First-principles data

Q: What does r²SCAN give for trigonal Gd₂O₂Se in P3̄m1?
A: The mean Gd spin magnetic moment including the spin polarization it induces is 7 μB.

Task: estimate the r2SCAN+rVV10 with HSE06 band edges result for the gallium self-interstitial (Gaᵢ) in orthorhombic indium gallium sulfide (InGaS₃) in Cmc2₁ (remark: further charges may be stable).
Answer: emission linewidth at 300 K for electron capture by the +2 charge state 0.33 eV

Task: estimate the r²SCAN result for Pd2Ni4ZnCd5 in I4/mmm (at 3 GPa).
Answer: near-Fermi-level density of states (DOS, window half-width ≈ 0.4 eV) 0.385 states/eV per atom

Task: estimate the r²SCAN result for a (0001)-oriented surface of hexagonal CaZnSn intermetallic in P6₃mc (terminated by Zn over Sn and, on the other side, terminated by Ca over Sn).
Answer: mean surface excess energy per unit area 0.85 J m-2 and directionally averaged mean tensile surface stress f 0.3 N/m

Q: What does r²SCAN give for rhombohedral europium rhenium sulfide (Eu₂Re₆S₁₁) in R3̄c?
A: The Bader partial charge averaged over Eu sites is 1.56 e, the Bader partial charge averaged over Re sites is 0.98 e and the Bader partial charge averaged over S sites is -0.82 e.

Q: What does MS-B86bl give for orthorhombic MgIr₃ intermetallic in Imm2 (-2.25% isotropic strain within the (001) plane)?
A: The V/N is 14 Å3/atom.

Task: estimate the r2SCAN+U shifted to the HSE06 gap result for monoclinic manganese oxide (Mn₃O₄) in C2/m.
Answer: zero-frequency electronic refractive index 2.24, high-frequency dielectric constant 5.02, refractive index at 589 nm 2.42, Δn(λ → ∞) 0.081, birefringence (λ = 589 nm) 0.083 and E_onset (direct absorption, α = 1/μm) 2.56 eV
When Mn3O4 (I41/amd) is measured, the refractive index is 2.46. When Mn3O4 (hausmannite, I41/amd) is measured, the size of the birefringence is 0.31 (at 589 nm, uniaxial negative).

Q: What does r2SCAN+rVV10 give for VCu2Bi in P21/c?
A: The maximum atomic magnetic moment μ_max is 1.05 μB, the magnetization is 0.00 T, the absolute spin polarisation at the Fermi level is 0.00 % and the energetic preference for ferromagnetism over the lowest-lying alternative ordering is -31 meV per magnetic atom.

Q: What does r²SCAN give for tetragonal chromium arsenide (Cr₅As₄) in I4/m?
A: The largest local spin moment inside an integration sphere is 2.77 μB.

Task: estimate the r²SCAN result for rhombohedral CS₃Sc₈Te₄ in R3̄m.
Answer: 5p orbital population per Te atom (occupied states) 4.7, centroid of the occupied Te 5p PDOS (E_F = 0) -3.81 eV, 3p orbital population per S atom (occupied states) 4.8 and centroid of the occupied S 3p PDOS (E_F = 0) -5.56 eV

Task: estimate the r2SCAN with HSE06 band edges result for the lead self-interstitial (Pbᵢ) in trigonal As₂O₆Pb in P3̄1m (remark: further charges may be stable).
Answer: E_ZPL (hole capture, initial charge +1) 2.95 eV, reorganization energy for hole capture by the q = +1 defect 0.73 eV, average phonon energy for hole capture in charge state +1 55 meV, lower bound on the Huang–Rhys factor S for hole capture in charge state +1 13.3, classical hole capture barrier from the configuration coordinate diagram (initial charge +1) 1.70 eV and photoluminescence peak energy for radiative recombination of a valence-band hole with the defect in charge state +1 2.22 eV

Q: What does PET-OMat-S (machine-learned potential) give for YPt3B2 in P6/mmm?
A: The c44 is 59.26 GPa, the isotropic Poisson ratio (VRH) is 0.321, the speed of sound (longitudinal, polycrystalline) is 4.813 km s⁻¹, the aggregate shear-wave velocity V_S is 2.472 km s⁻¹ and the Θ_D (elastic) is 340.2 K.

Task: estimate the r2SCAN+rVV10 result for Ag substituting for Cu in GeCu2O4 in C2/c (1 in 8) (remark: doubtful: it includes the strain energy of another functional's geometry).
Answer: substitution energy 1.7 eV

Q: What does r²SCAN give for tetragonal V₂CuGa intermetallic in P4/mmm (remark: metallic, and in good metals electrons carry most of the heat)?
A: The Wiedemann–Franz estimate of κ_e at T = 300 K is 44 W/m-K, the bulk modulus divided by modulus of rigidity is 2.38, the longitudinal sound velocity is 5.50 km s⁻¹, the shear-wave speed c_s is 2.85 km s⁻¹, the Debye sound velocity v_D is 3.20 km s⁻¹, the Debye temperature θ_D is 401 K and the minimal lattice thermal conductivity (k_min) is 1.1 W/m-K.

Q: What does r2SCAN+rVV10 give for Y2TeSe2 in Immm (at 300 K)?
A: The single-grain lattice thermal conductivity κ_l (a axis, 100 nm grain) is 3.8 W/m-K, the lattice thermal conductivity κ_L of an individual 100 nm crystallite along the b axis is 4.2 W/m-K and the c-axis lattice thermal conductivity of a single 100 nm grain is 1.8 W/m-K.

Task: estimate the G0W0@r2SCAN (with r2SCAN's spin-orbit coupling added) result for tetragonal ordered BeTe₀.₅Se₀.₅ in I4̄2d.
Answer: calculated E_g^dir (G0W0+SOC) 3.40 eV and lowest direct bandgap relative to the fundamental bandgap (one-shot GW with spin-orbit interaction) 0.00 eV

Q: What does r²SCAN give for orthorhombic lanthanum platinum silicide (LaPtSi₂) in Cmcm?
A: The mean phonon frequency ⟨ω⟩ for La atoms is 116 cm⁻¹, the mean phonon frequency ⟨ω⟩ for Pt atoms is 117 cm⁻¹ and the mean phonon frequency ⟨ω⟩ for Si atoms is 272 cm⁻¹.

Q: What does r²SCAN give for orthorhombic manganese palladium telluride (MnPd₂Te₂) in Ibam?
A: The N(E_F) with SOC is 0.38 per eV per atom.

Q: What does r2SCAN+rVV10 give for orthorhombic ordered Hg₀.₅Zn₀.₅Te in Pmn2₁ (at 300 kelvin)?
A: The single-grain lattice thermal conductivity κ_l (a axis, 100 nm grain) is 0.94 W/m-K, the lattice thermal conductivity κ_L of an individual 100 nm crystallite along the b axis is 0.53 W/m-K and the c-axis lattice thermal conductivity of a single 100 nm grain is 0.62 W/m-K.

Q: What does r2SCAN+rVV10 give for fcc Cu(111)/trigonal CaZn₂P₂(0001) (remark: this method failed a lab check: work of separation)?
A: The work per unit area to separate the interface into two free surfaces is 1.68 J m-2.

Q: What does GGA-PBEsol give for tetragonal lanthanum rhodium zinc germanide (La₂Rh₄ZnGe₃) in P4̄m2?
A: The c33 is 180.2 GPa, the c44 is 44.71 GPa, the isotropic Poisson ratio (VRH) is 0.384, the speed of sound (longitudinal, polycrystalline) is 4.601 km s⁻¹, the aggregate shear-wave velocity V_S is 2.001 km s⁻¹ and the Θ_D (elastic) is 256.2 K.

Q: What does r2SCAN+rVV10 shifted to the HSE06 gap give for orthorhombic francium magnesium selenide (Fr₂MgSe₂) in Ibam?
A: The zero-frequency electronic refractive index is 2.02, the high-frequency dielectric constant is 4.09, the refractive index at 589 nm is 2.11, the Δn(λ → ∞) is 0.028, the birefringence (λ = 589 nm) is 0.032 and the Abbe value is 15.

Q: What does rMS-RPBEl give for hexagonal calcium copper silicide (CaCu₃Si₂) in P6/mmm?
A: The near-Fermi-level density of states (DOS, window half-width ≈ 0.2 eV) is 0.353 states/eV per atom.

Task: estimate the r²SCAN result for orthorhombic rhodium iridium zinc boride (RhIr₃ZnB₃) in Pmmm.
Answer: elastic modulus c44 50.0 GPa, elastic modulus c55 55.0 GPa and elastic modulus c66 91.7 GPa